tetragonal Zr$_3$Pd$_4$Sb$_4$ (I$\bar{4}$2m, no. 121) was studied in r2SCAN, where its max. polar LO freq. equals 219 cm⁻¹.
Within r2SCAN+rVV10, the (101) surface of GeF2 (P212121) is found to have a surface energy σ of 0.2 J/m².
Within r2SCAN, trigonal NaLiReCl$_6$ (P$\bar{3}$1c, no. 163) is found to have an E_above_hull of 0.0 meV atom⁻¹, a cohesive energy of 3.43 eV/atom, a density ρ of 3.38 g/cc and a DFT+SOC formation energy of -1.427 eV/atom.
monoclinic Sr$_3$P$_2$F (C2/c, no. 15) was studied in r2SCAN+rVV10, where its effective hole mass parallel to b equals 1.7 m_0, its hole effective mass at 18 degrees from the direction perpendicular to the bc plane equals 2.7 m_0 and its m$_h$ at 18° to [001] equals 6.4 m_0.
A beryllium vacancy in wurtzite beryllium telluride (under the most favorable growth conditions for the defect) was studied in r2SCAN with HSE06 band edges, where its formation energy ΔE$_f$ with the Fermi level at the center of the bandgap equals 0.01 eV.
monoclinic NaSr$_2$PuO$_6$ (P2$_1$/c, no. 14) (temp. 600 K) was studied in r2SCAN, where its κ$_{ph}$ ∥ a equals 1.4 W m-1 K-1, its b-direction phonon thermal conductivity k$_{ph}$ equals 1.2 W m-1 K-1 and its lattice thermal conductivity κ$_l$ in the c direction equals 1.3 W m-1 K-1.
tetragonal MgSc$_2$Ru (P4/mmm, no. 123) was studied in HSE06, where its ΔH$_f$ equals -0.5 eV/atom.
Within AFQMC on cohesion (against r2SCAN), monoclinic SiPN$_3$ (Cc, no. 9) is found to have an AFQMC correction to the cohesive energy of 0.05 eV/atom.